First-principles data

hexagonal La₃CuGeSe₇ in P6₃, La-on-Ge antisite by r2SCAN+rVV10 with HSE06 band edges -> (+/-) transition level above the valence band 0.42 eV, (+/-) transition level below the conduction band 1.72 eV